First-principles data

r²SCAN gives MnCoB<sub>2</sub> [Pmn2<sub>1</sub>, no. 31] a cell volume (Z = 2) of 64.08 Å³.